Formula; Space group; Method; Conventional cell volume (24 atoms) [Å³]
La3YAu4Sn4; C2/m; PET-OMat-S (machine-learned potential); 626.2